Crystal; Space group; System; Functional; net magnetization [μ_B/atom]; observed
HI; Cmc21; -; HSE06+D3; 0.00; -
Ba3 Ni2 Sr15; #160; -; r2SCAN; 0.03; -
Ni; -; ε_[110] = -0.75%, uniaxial; r2SCAN; 0.70; unstrained Ni (Fm-3m): saturation moment per atom = 0.606 μB (extrapolated to 0 K)
Br1 Gd1 I2; #12; -; r2SCAN+rVV10; 0.00; -
Ag1 S1; #145; -; r2SCAN; 0.00; -
BiMgO2Br; P4mm; -; r2SCAN+rVV10; 0.00; -
OsBe2Si2; R-3m; -; r2SCAN; 0.00; -
NpGa2Si; Cmcm; -; r2SCAN; 0.00; -
CsCu3O2; P-3m1; -; HSE06; 0.00; -
Gd5 K1 S6; #12; -; r2SCAN; 0.59; -
Ba1 F4 Pd1; #140; -; HSE06; 0.00; -
B6 S12 Sn1 Sr2; #9; -; LDA; 0.00; -